compound	symmetry	system	theory	remark	result
ferroelectric orthorhombic hafnium(IV) oxide	-	vacancy–Zr complex (Va_Hf–Zr_Hf)	r2SCAN meta-GGA	Zr_Hf–v_Hf can rearrange into a lower defect; v_Hf can rearrange into a lower defect	association energy (positive means attraction) for (Zr_Hf–Va_Hf)^{2-} from Zr_Hf^{0} + Va_Hf^{2-} 0.08 eV
hexagonal lanthanum sesquioxide	P-3m1	Zr–N complex (Zr_La–N_O)	HSE06 hybrid DFT	-	association energy (positive means attraction) for (N_O–Zr_La)^{0} from N_O^{-} + Zr_La^{+} 0.53 eV; association energy (positive means attraction) for (N_O–Zr_La)^{2-} from N_O^{-} + Zr_La^{-} 0.27 eV
cubic yttrium sesquioxide	Ia-3	Ge–Ca complex (Ge_Y–Ca_Y)	PBE0	some electrons of Ca_Y–Ge_Y(-3) may be the host's own; some electrons of Ge_Y(-2) may be the host's own	association energy (positive means attraction) for (Ca_Y–Ge_Y)^{3-} from Ca_Y^{-} + Ge_Y^{2-} -0.37 eV
c-diindium trioxide	-	Zr–Sn complex (Zr_In–Sn_In)	PBE0	-	association energy (positive means attraction) for (Sn_In–Zr_In)^{2+} from Sn_In^{+} + Zr_In^{+} -0.32 eV
wurtzite aluminium nitride	P6_3mc	N–Hf complex (N_i–Hf_Al)	r2SCAN meta-GGA	-	association energy (positive means attraction) for (Hf_Al–N_i)^{2+} from Hf_Al^{+} + N_i^{+} -0.66 eV; association energy (positive means attraction) for (Hf_Al–N_i)^{+} from Hf_Al^{+} + N_i^{0} 0.79 eV; association energy (positive means attraction) for (Hf_Al–N_i)^{0} from Hf_Al^{+} + N_i^{-} 1.62 eV; association energy (positive means attraction) for (Hf_Al–N_i)^{2-} from Hf_Al^{+} + N_i^{3-} 2.93 eV
InGaZnO4	P2/m	Mg on Zn's site next to interstitial F, an ordered alloy	HSE06 hybrid DFT	Mg_Zn–F_i(+1) can rearrange into a lower defect; Mg_Zn–F_i can rearrange into a lower defect; the host may rearrange around Mg_Zn–F_i(+1); F_i(+1) can rearrange into a lower defect; F_i can rearrange into a lower defect	association energy (positive means attraction) for (Mg_Zn–F_i)^{+} from Mg_Zn^{0} + F_i^{+} 0.29 eV
cubic gallium monoarsenide	-	vacancy–N complex (Va_As–N_As)	r2SCAN meta-GGA	N_As–v_As can rearrange into a lower defect; v_As can rearrange into a lower defect	association energy (positive means attraction) for (N_As–Va_As)^{3+} from N_As^{0} + Va_As^{3+} 0.18 eV; association energy (positive means attraction) for (N_As–Va_As)^{+} from N_As^{0} + Va_As^{+} 0.16 eV; association energy (positive means attraction) for (N_As–Va_As)^{-} from N_As^{0} + Va_As^{-} 0.21 eV
cubic Sc2O3	Ia-3	Mg on Sc's site next to Mg on Sc's site	HSE06 hybrid DFT	-	association energy (positive means attraction) for E_F = E_v + E_g/2 -0.35 eV; association energy (positive means attraction) for n-type limit, E_F = E_c -0.35 eV; association energy (positive means attraction) for neutral pair from neutral constituents 0.98 eV